{"compound": "TiPt3Al2", "space_group": "P-3m1, trigonal", "method": "PET-OMat-S (machine-learned potential)", "conventional cell volume [Å³]": 91.55, "number of formula units Z": 1}
{"compound": "ThCr2Si2-type NpCo2Si2", "method": "PET-OMat-S (machine-learned potential)", "conventional cell volume (10 atoms) [Å³]": 145.2}
{"compound": "Si3CO8", "space_group": "C2, monoclinic", "method": "TM", "conventional cell volume (24 atoms) [Å³]": 265.4}
{"compound": "VMo3Au2", "space_group": "P1, triclinic", "method": "r2SCAN", "conventional cell volume [Å³]": 94.53, "number of atoms in the cell": 6}
{"compound": "LaSb2O4I", "space_group": "P4/mmm, tetragonal", "method": "AM05", "conventional cell volume [Å³]": 147.3, "number of formula units Z": 1}
{"compound": "Sr7Mn4O13", "space_group": "P2_1/c, monoclinic", "method": "r2SCAN", "conventional cell volume [Å³]": 670.1, "number of formula units Z": 2}
{"compound": "Na2SnCl6", "space_group": "P-31m, trigonal", "method": "r2SCAN+rVV10", "conventional cell volume [Å³]": 236.3, "number of atoms in the cell": 9}
{"compound": "CdI2-type HfS2", "method": "HSE06+D3", "conventional cell volume [Å³]": 68.19, "number of atoms in the cell": 3}